* BaMg<sub>3</sub>Sn<sub>2</sub> [C2/m, No. 12]: r2SCAN + spin-orbit coupling (remark: The undoped crystal's own electrons and holes change the coefficient by 10 μV/K or more up to 10²¹ per cm³ at 300 K, up to 10²¹ at 600 K and up to 10²¹ at 900 K, and the second set's often at heavier doping and lower temperature too. Those values hang on the overlap, and on giving electrons and holes the same relaxation time. r2SCAN can close a real gap. HSE06 gives these bands no gap) intrinsic Seebeck coefficient at room temperature 11 uV/K, intrinsic Seebeck coefficient at 600 K 17 uV/K, intrinsic Seebeck coefficient at 900 K 19 uV/K
* LiZnAs (lithium zinc arsenide) [P6<sub>3</sub>mc, No. 186]: PET-OMAD-S (machine-learned potential) lowest optical-branch frequency at the BZ center (negative for an imaginary mode) 86.57 1/cm
* Ti<sub>2</sub>NbCdB<sub>4</sub> [P3m1, No. 156]: r²SCAN total magnetic moment per atom 0.00 μB per atom
* SnZrBr<sub>6</sub> [R-3, No. 148], (11-20) facet, 17.1 Å thick film: LDA (remark: doubtful: it includes the strain energy of another functional's geometry) E<sub>surf</sub> 0.28 J/m2